Computed values

According to CHGNet 0.3.0 (machine-learned potential), tetragonal Cu<sub>2</sub>CoCaO<sub>4</sub> in P4/mmm, no. 123 has a unit-cell volume (Z = 1) of 99.90 Å³.
According to optB88-vdW, Li2CdGeS4 in Pmn21 has a unit-cell volume of 342.6 Å³ and a number of atoms in the cell of 16.
At the r2SCAN+rVV10 level, hexagonal InK<sub>6</sub>S<sub>4</sub> in P6<sub>3</sub>mc, no. 186 shows a unit-cell volume of 677.4 Å³ and a number of formula units Z of 2.
At the MACE-MPA-0 (machine-learned potential) level, tetragonal Al<sub>4</sub>In<sub>3</sub>LiCa<sub>2</sub> in P-4m2, no. 115 shows a unit-cell volume (10 atoms) of 236.1 Å³ and a volume per atom of 23.61 Å³.